CdSbO2F [#11], 2D sheet, 1 layer by SevenNet-0+D3(BJ) (machine-learned potential) => energy of cleavage 0.96 J/m^2
Ti3Se2 [I4/mmm], sheet, 2 layers by r²SCAN+D3(BJ) => energy of cleavage 0.66 J/m^2